Calculated properties

orthorhombic PdTe4 in #53 by HSE06 => calculated electronic band gap 0.0 eV